Computed values

AlFeMgO4 (Imma) by r²SCAN (remark: not the ground state) => cell volume (28 atoms) 276.4 Å³
TaLuO4 (P-4m2) by GGA-PBEsol => cell volume 66.26 Å³, number of formula units Z 1
In3AgP2Se2 (P-4m2) by r²SCAN => cell volume 215.0 Å³, number of atoms in the cell 8
Mg2Sc3Ag (P4/mmm) by GGA-PBEsol => cell volume (Z = 1) 128.3 Å³
Ir3Ge (I4/mcm) by MS1 => cell volume (16 atoms) 222.6 Å³
PuOBr2 (Immm) by r2SCAN+rVV10 => cell volume 220.3 Å³, number of atoms in the cell 8
WLaSrKO6 (P4_2/nnm) by r²SCAN => cell volume 605.6 Å³, number of atoms in the cell 40
V2In2O3S3 (C2) by CHGNet 0.3.0 (machine-learned potential) => cell volume 354.9 Å³, number of formula units Z 2
LaY5N6 (C2/m) by r²SCAN => cell volume 368.0 Å³, number of atoms in the cell 24
AuBa2P3 (Fmmm) by r2SCAN+rVV10 => cell volume 1267 Å³, number of atoms in the cell 48, volume per atom 26.39 Å³
Bi2O2IBr (Pmn2_1) by GGA-PBEsol => cell volume 279.2 Å³, number of atoms in the cell 12, volume per atom 23.26 Å³
GaCu2BS4 (I-4) by GGA-PBEsol => cell volume (16 atoms) 254.8 Å³
Pt5Ag3 (Amm2) by EAM (force field) => cell volume (Z = 2) 244.9 Å³
HfV3O8 (Pm) by GGA-PBEsol => cell volume 196.4 Å³, number of formula units Z 1, volume per atom 16.37 Å³
SiGe11 (P3m1) by GGA-PBE => cell volume 283.3 Å³, number of atoms in the cell 12
Hg2Ta3N (P4_132) by r²SCAN => cell volume (24 atoms) 375.8 Å³